Gd3YO6 [R-3] was studied in DFT (r2SCAN) (remark: not an altermagnet), where its current spin polarization along the optimal direction equals 0.00 %, its maximum altermagnetic splitting ΔE_max equals 0.00 eV and its average altermagnetic (AM) splitting of opposite-spin bands equals 0.000 eV.